Calculations on ClI3Pt in Pc, #7 with r2SCAN+rVV10 yield a net magnetic moment of 0.00 μB/formula unit.

With r2SCAN+rVV10, we obtain for PuO2(SO4) (plutonyl sulfate) in C2/m, #12 (remark: the magnetic order is undecided) a magnetic moment of 2.0 μB/formula unit.

Calculations on Ag3BiCl6 in C2/m, #12 with r²SCAN yield a magnetic moment per formula unit of 0.00 μB.

With r2SCAN+rVV10, we obtain for NiS4Y5 in C2/m, #12 a magnetic moment of 0.00 μB/formula unit.

With r2SCAN+rVV10, we obtain for BaHfF6 in P21212 a magnetic moment of 0.00 μB/formula unit.

Calculations on BaHLuO2 in P31, #144 with r²SCAN yield a net magnetic moment per formula unit of 0.00 μB.

With r2SCAN+rVV10, we obtain for AgTaWS4 in Cmcm a net moment of 0.00 μB per formula unit.

With r²SCAN, we obtain for LiReO4 (lithium perrhenate) in I41/a, #88 a net magnetic moment of 0.00 μB/formula unit.

Calculations on VAg6Al2 in I4/mmm with r²SCAN yield a magnetic moment per formula unit of 0.00 μB.

Calculations on MnCo3 in R-3m with GGA-PBEsol (remark: doubtful: the cells may be in different spin or electronic states, so their differences needn't come from the stated change) yield a net magnetic moment per formula unit of 0.04 μB.

With r²SCAN, we obtain for Sr3Ni4In4 in I-43m a net magnetic moment of 0.00 μB/formula unit.

With r²SCAN, we obtain for Li2O4TiV in I-4m2, #119 a total magnetic moment of 0.00 μB per formula unit.

With GGA-PBE, we obtain for Co4Sb4Sr3 in Fmm2, #42 a magnetic moment of 0.00 μB per formula unit.

Calculations on AlGeK in P4/nmm, #129 with r²SCAN yield a total spin moment per formula unit of 0.00 μB.

Calculations on BiScTeO6 in P-31c with r2SCAN+rVV10 yield a net moment of 0.00 μB per formula unit.

Calculations on HfMg3Pd4 in Im-3m, #229 with GGA-PBEsol yield a total spin moment of 0.00 μB/formula unit.

Calculations on Ca4NiO6 in R-3c, #167 with r²SCAN yield a total spin moment per formula unit of 0.00 μB.

With r²SCAN, we obtain for Ba2AuP in P21/m a magnetic moment of 0.00 μB/formula unit.

With r2SCAN+rVV10, we obtain for Al2MoTe4 in R-3, #148 a magnetic moment of 0.00 μB per formula unit.

Calculations on Co3Pd in Pmmn, #59 with HSE (remark: another spin order may be lower) yield a magnetic moment per formula unit of 6.19 μB.

With r2SCAN+SOC, we obtain for Al4In2TbY in P4/mmm, #123 (remark: another spin order may be lower) a net magnetic moment of 5.9 μB/formula unit.

Calculations on Fe2Zn3 in P-3m1, #164 with optB88-vdW (remark: another spin order may be lower) yield a magnetic moment per formula unit of 3.98 μB.

Calculations on Al4Mo in Cm, #8 with r²SCAN yield a magnetic moment of 0.00 μB per formula unit.

Calculations on Li6CuCrF12 in R-3 with PBE+U (remark: another spin order may be lower) yield a total magnetic moment of 1.0 μB per formula unit.

Calculations on orthorhombic zinc silicon nitride in Pna21, #33 with HSE yield a total spin moment per formula unit of 0.00 μB.

With r²SCAN, we obtain for F9NaO3Rb4SnW in R3m, #160 a magnetic moment of 0.00 μB per formula unit.

Calculations on B33 AlZr with r²SCAN yield a magnetic moment of 0.00 μB/formula unit.

Calculations on Ag16Al7Ga8InTe32 in I-4, #82 with r2SCAN+rVV10 yield a magnetic moment per formula unit of 0.00 μB.

Calculations on Cd2Na3NpSe6 in C2/m, #12 with r2SCAN+rVV10 yield a magnetic moment of 0.00 μB/formula unit.

Calculations on Cr3Cu2S8Sb in R-3m, #166 with HSE (remark: other calculations of this phase find no net moment) yield a magnetic moment per formula unit of 8.99 μB.

With r²SCAN, we obtain for CrO6Ti2 in I41/amd, #141 (remark: the magnetic order is undecided) a total magnetic moment of 2.00 μB/formula unit.

Calculations on Cl4F2OsRb2 in I4/mmm, #139 with r2SCAN+rVV10 yield a total spin moment of 0.00 μB per formula unit.